Calculated properties

HSE06 hybrid DFT run on cubic rubidium lithium thallium fluoride (Rb2LiTlF6) (Fm-3m, #225) finished: total magnetic moment = 0.00 μB/formula unit
r²SCAN+rVV10 run on HgMnBr6 (C2/m) (remark: another spin order may be lower) finished: total magnetic moment = 3.00 μB/formula unit